Simulation summary

1. KSi₂P₃ [C2/c], v(P) center, on the 8f position with (x, y, z) = (0.15, 0.32, 0.82): HSE06 (0/+1) thermodynamic transition level above the valence band edge 0.67 eV, (0/+1) thermodynamic transition level below the conduction band edge 1.02 eV, (−1/0) thermodynamic transition level above the valence band edge 1.09 eV, (−1/0) thermodynamic transition level below the conduction band edge 0.59 eV
2. Pt₃Mg₃Sc [Cmmm]: r²SCAN unscreened Drude plasma energy 4.47 eV, lowest principal unscreened plasma frequency 3.31 eV, first (lowest) plasmon energy 8.94 eV, −ε1/ε2 at 633 nm 0.66, fraction of incident sunlight absorbed by an opaque specimen 35 %, fraction of daylight transmitted by a 10-nm-thick film 36 %
3. collinsite (Ca₂Mg(PO₄)₂·2H₂O), absolute temperature 300 K: r²SCAN Λ_median of heat-carrying phonons 15 nm, thermal-conductivity-weighted median phonon group velocity 3.7 km/s, median lifetime of heat-carrying phonons 4.0 ps
4. InSbO4 [P21/c]: r²SCAN elastic modulus c11 283 GPa, elastic modulus c12 130 GPa, elastic modulus c13 95.4 GPa, elastic modulus c22 301 GPa, elastic modulus c23 118 GPa, elastic modulus c33 334 GPa
5. ZnHgTe₂ [P-4m2], mobile holes (h⁺): r2SCAN+SOC (remark: The undoped crystal's own electrons and holes change the coefficient by 10 μV/K or more up to 10¹⁸ per cm³ at 600 K and up to 10¹⁹ at 900 K, and the second set's often at heavier doping and lower temperature too. Those values, of which some even have their sign reversed, hang on the gap, and on giving electrons and holes the same relaxation time. r2SCAN usually makes a gap too narrow. HSE06 gives these bands a gap of 0.67 eV) highest power factor normalised by the relaxation time at 300 K with a Seebeck coefficient of magnitude no less than 100 microvolts per K 4.7 ×10¹⁰ W/(m K² s)
6. Mg4Nb2O9 [P-3c1]: r²SCAN u_rms,∥c(Mg, 298 K) 0.079 angstrom, rms displacement of Mg perpendicular to c at 298 K 0.071 angstrom, u_rms,∥c(Nb, 298 K) 0.055 angstrom, rms displacement of Nb perpendicular to c at 298 K 0.062 angstrom, u_rms,∥c(O, 298 K) 0.077 angstrom, rms displacement of O perpendicular to c at 298 K 0.071 angstrom
7. SrRuAsF [P4/nmm]: r²SCAN real dielectric function ε1(633 nm) 15, dielectric loss factor ε″ at 633 nm wavelength 13
8. Li₂CsCl₃ [Pbcn]: r2SCAN+rVV10 occupation n_5p per Cs atom 6.0, mean energy of the filled cesium 5p states measured from the valence band edge -5.96 eV, occupation n_3p per Cl atom 5.8, mean energy of the filled chlorine 3p states measured from the valence band edge -0.86 eV